Calculated properties

NH4In4IBr4 (Cm) by r2SCAN+rVV10 => net magnetization 0.00 μB/atom
monoclinic CdBiSbF8 (Cm, #8), on the lattice of MgBiSbF8 by HSE06+BSE => electron–hole binding energy of the lowest direct excitonic state 0.998 eV, lowest dipole-allowed exciton energy 4.835 eV, refractive index at λ = 589 nm from the Bethe–Salpeter equation 1.879